Simulation summary

With rMS-RPBEl, we obtain for Ti2TaC3 (space group Immm, no. 71) a unit-cell volume (Z = 2) of 126.5 Å³.